formula & symmetry & theory & average high-frequency dielectric constant & mean long-wavelength refractive index \\
\hline
hexagonal NaBeAs & P$\bar{6}$m2 & HLE16 & 6.134 & 2.477 \\